Simulation summary

Within r²SCAN with HSE06 band edges, Dy on Hg's site in HgCdO2 [C2/m] (in equilibrium with the phases into which the crystal would decompose) (remark: The perfect crystal gains by a distortion that a defect or a carrier set off in the larger supercell, so it is probably unstable at 0 K, and these numbers are for the undistorted form) is found to have a defect formation energy of the +1 charge state for EF at the valence band edge of 1.58 eV and a defect formation energy of the 0 charge state for EF at the valence band edge of 3.44 eV.

Within r²SCAN with HSE06 band edges, the Lu self-interstitial in Lu4Zr3O12 [P1] (growth conditions most conducive to defect formation) (remark: further charges may be stable) is found to have a defect formation energy of the -3 charge state for EF at the valence band edge of 21.93 eV.

Within r²SCAN with HSE06 band edges, Be-site Ni in barylite-1O (BaBe2Si2O7) (growth conditions most conducive to defect formation) is found to have a defect formation energy of the -4 charge state for EF at the valence band edge of 27.05 eV.

Within r²SCAN+rVV10 with HSE06 band edges, Al-site Mn in ordered AlSb0.5As0.5 [P-4m2] (growth conditions most conducive to defect formation) is found to have a defect formation energy of the +2 charge state for EF at the valence band edge of 1.70 eV and a defect formation energy of the -1 charge state for EF at the valence band edge of 1.44 eV.

Within r²SCAN with HSE06 band edges, Cu vacancy in CuNb13O33 [C2/m] (in the growth that favours it most) (remark: further charges may be stable; By its imaginary polar vibration the perfect crystal would distort at 0 K, and these numbers are for the undistorted form) is found to have a defect formation energy of the -1 charge state for EF at the valence band edge of 1.26 eV.

Within r²SCAN with HSE06 band edges, O-site As in cassiterite (stannic oxide) (growth conditions most conducive to defect formation) (remark: further charges may be stable) is found to have a defect formation energy of the 0 charge state for EF at the valence band edge of 5.04 eV and a defect formation energy of the -1 charge state for EF at the valence band edge of 8.05 eV.

Zn-site vanadium in ordered Cd0.5Zn0.5GeP2 [I-4] (growth conditions most conducive to defect formation) was studied in r²SCAN with HSE06 band edges (remark: further charges may be stable), where its defect formation energy of the +2 charge state for EF at the valence band edge equals 0.81 eV, its defect formation energy of the +1 charge state for EF at the valence band edge equals 0.44 eV, its defect formation energy of the 0 charge state for EF at the valence band edge equals 1.32 eV, its defect formation energy of the -1 charge state for EF at the valence band edge equals 3.06 eV, its defect formation energy of the -2 charge state for EF at the valence band edge equals 5.20 eV and its defect formation energy of the -3 charge state for EF at the valence band edge equals 7.66 eV.

Within r²SCAN with HSE06 band edges, a Hf monovacancy in ordered Hf0.5Ti0.5O2 [I4_1/a] (growth conditions most conducive to defect formation) is found to have a defect formation energy of the -3 charge state for EF at the valence band edge of 11.38 eV and a defect formation energy of the -4 charge state for EF at the valence band edge of 12.72 eV.